Calculated properties

| Crystal | Symmetry | Method | Result |
|---|---|---|---|
| Sc4Ir2Cu3 | P-3m1, #164 | r2SCAN | Cu–Cu nearest-neighbor distance 2.59 Å; minimum Ir–Cu interatomic distance 2.67 Å; minimum Sc–Ir interatomic distance 2.71 Å; minimum Sc–Cu interatomic distance 2.73 Å |
| Ni9SbAs2 | P4/mmm, #123 | r2SCAN | minimum Ni–As interatomic distance 2.50 Å; Ni–Ni nearest-neighbor distance 2.51 Å; minimum Ni–Sb interatomic distance 2.56 Å |
| AgAl4 | Immm, #71 | r2SCAN | Al–Al nearest-neighbor distance 2.79 Å; Ag–Ag nearest-neighbor distance 2.82 Å |
| Tl2BiInBr6 | R3 | r2SCAN+rVV10 | minimum Bi–Br interatomic distance 2.82 Å; minimum In–Br interatomic distance 3.15 Å; minimum Tl–Br interatomic distance 3.31 Å |